Q: What does r2SCAN+rVV10 give for Ag2Te2Se5 (Ima2, no. 46)?
A: The band center ε_4p − E_VBM of occupied Se states is -2.57 eV.

Task: estimate the r2SCAN meta-GGA result for the (010) surface of Cd15Be8AuO24 (P1, no. 1).
Answer: E_surf 0.98 J/m^2

Q: What does r2SCAN with HSE06's shift give for amorphous La–Sc–O–N (40.1 at.% La, 2.1 at.% Sc, 46.8 at.% O and 11 at.% N) (remark: a learned potential made the glass)?
A: The computed Tauc band gap is 2.972 eV and the optical constant n at 633 nm is 2.242.

Task: estimate the r2SCAN+rVV10 result for amorphous Al64Zr27Si9 oxide (remark: a learned potential made the glass).
Answer: volumetric mass density 3.918 g/cm^3, elastic modulus (E) 152.846 GPa, mean coordination of the cations 5.147, mean bond distance 1.916 Å and formation energy per atom -3.319 eV atom⁻¹

Task: estimate the DFT (PBEsol) result for ScHf4Ti (Amm2, no. 38) (+2.4% biaxial (100) strain at constant perpendicular cell length).
Answer: lowest q = 0 optical phonon frequency ν_opt (minus sign if imaginary) 87.85 1/cm

Task: estimate the r2SCAN meta-GGA result for SrAgZnSn2 (I-4m2, no. 119).
Answer: unscreened free-carrier plasma energy ħω_p 4.50 eV, smallest eigenvalue of the unscreened plasma frequency tensor 3.83 eV, first (lowest) plasmon energy 12.09 eV, solar energy absorption of an opaque layer 47 %, VLT (10 nm film) 24 % and energy width ΔE of the hyperbolic window 0.00 eV

Task: estimate the r2SCAN meta-GGA result for BaPdS (Immm).
Answer: computed minimum direct energy gap 0.35 eV

Task: estimate the r2SCAN meta-GGA result for the (110) surface of alpha-ThSi2-type lanthanum disilicide (I41/amd, no. 141).
Answer: E_surf 0.83 J/m^2